When SnSr2O4 (space group No. 64) is calculated with r2SCAN meta-GGA, the conventional cell volume is 416.2 Å³ and the number of atoms in the cell is 28.

When RuPdPt2 (space group R-3m) is calculated with r2SCAN meta-GGA, the conventional cell volume (hexagonal axes, 12 atoms) is 176.6 Å³.

When Bi2S3 (space group No. 14) is calculated with rev-vdW-DF2 (remark: doubtful: it relaxed to a cell whose proportions differ from the given one's by over 8%), the conventional cell volume (Z = 4) is 510.9 Å³.

When AlCo2Y5 (space group No. 140) is calculated with r2SCAN meta-GGA, the conventional cell volume (32 atoms) is 788.8 Å³ and the volume per atom is 24.65 Å³.

When Co3Y (space group No. 63) is calculated with r2SCAN meta-GGA, the conventional cell volume is 705.1 Å³ and the number of atoms in the cell is 48.

We ran PBE+D3(BJ) on Hf2S2TeSe (space group No. 2) (remark: doubtful: it relaxed to a cell whose proportions differ from the given one's by over 8%) and found that its conventional cell volume is 293.1 Å³ and its number of formula units Z is 2.

We ran DFT (PBEsol) on Au2Mg2AsSb (space group No. 156) and found that its conventional cell volume is 124.0 Å³, its number of formula units Z is 1 and its volume per atom is 20.67 Å³.

When CrYB4 (space group No. 55) is calculated with DFT (PBEsol), the conventional cell volume is 228.7 Å³, the number of formula units Z is 4 and the volume per atom is 9.530 Å³.

When In2Al2GaBAs6 (space group No. 8) is calculated with r²SCAN+D3(BJ), the conventional cell volume is 540.6 Å³ and the number of formula units Z is 2.

When Ba3CaSbTe2Cl (space group Immm) is calculated with mBEEF, the conventional cell volume (16 atoms) is 647.9 Å³.

When W3Ge (space group No. 223) is calculated with PET-OMAD-S (machine-learned potential), the conventional cell volume is 121.2 Å³ and the number of atoms in the cell is 8.

When SnHfS2Te2 (space group No. 164) is calculated with r²SCAN+D3(BJ), the conventional cell volume is 158.0 Å³ and the number of formula units Z is 1.